DFT results

r2SCAN meta-GGA gives Rh3Zn2Sn (P-3m1, #164) an E above hull of 0.0 meV atom⁻¹, a cohesive energy of 4.30 eV atom⁻¹, a N(EF) of 0.23 per eV per atom, a bare Sommerfeld coefficient of 3.24 mJ/(mol K²), a calculated density of 10.73 g/cm³ and a formation energy per atom including spin-orbit coupling of -0.540 eV atom⁻¹.
r2SCAN meta-GGA gives YbNiIn4 (Cmcm, #63) an E above hull of 4 meV atom⁻¹, a cohesive energy of 3.11 eV atom⁻¹, a N(EF) of 0.46 per eV per atom, a bare Sommerfeld coefficient of 6.48 mJ/(mol K²), a calculated density of 8.73 g/cm³ and a formation energy per atom including spin-orbit coupling of -0.399 eV atom⁻¹.
r2SCAN meta-GGA predicts that Y3Os4Ge13 (Pm-3n) has an E above hull of 37 meV atom⁻¹, a cohesive energy of 5.10 eV atom⁻¹, a N(EF) of 0.32 per eV per atom, a bare Sommerfeld coefficient of 15.0 mJ/(mol K²), a calculated density of 8.90 g/cm³ and a formation energy per atom including spin-orbit coupling of -0.325 eV atom⁻¹.
r2SCAN meta-GGA predicts that SrMgAgIn2 (Imm2, #44) has an E above hull of 74 meV atom⁻¹, a cohesive energy of 2.62 eV atom⁻¹, a N(EF) of 0.49 per eV per atom, a bare Sommerfeld coefficient of 5.80 mJ/(mol K²) and a calculated density of 5.66 g/cm³.
r2SCAN meta-GGA gives HfCo6Zn5 (Cmmm, #65) an E above hull of 124 meV atom⁻¹, a cohesive energy of 3.51 eV atom⁻¹, a N(EF) of 0.57 per eV per atom, a bare Sommerfeld coefficient of 16.0 mJ/(mol K²), a calculated density of 9.47 g/cm³ and a formation energy per atom including spin-orbit coupling of -0.005 eV atom⁻¹.
r2SCAN meta-GGA gives Sc3InO (Cmcm, #63) an E above hull of 71 meV atom⁻¹, a cohesive energy of 5.01 eV atom⁻¹, a N(EF) of 0.38 per eV per atom, a bare Sommerfeld coefficient of 4.55 mJ/(mol K²) and a calculated density of 4.71 g/cm³.
r2SCAN meta-GGA gives Ba2SrBiO6 (P-31c, #163) an E above hull of 137 meV atom⁻¹, a cohesive energy of 4.63 eV atom⁻¹, a N(EF) of 0.67 per eV per atom, a bare Sommerfeld coefficient of 15.7 mJ/(mol K²), a calculated density of 5.70 g/cm³ and a formation energy per atom including spin-orbit coupling of -2.068 eV atom⁻¹.
r2SCAN meta-GGA gives YCoAl3 (Pnma, #62) an E above hull of 49 meV atom⁻¹, a cohesive energy of 4.44 eV atom⁻¹, a N(EF) of 0.45 per eV per atom, a bare Sommerfeld coefficient of 5.35 mJ/(mol K²) and a calculated density of 4.39 g/cm³.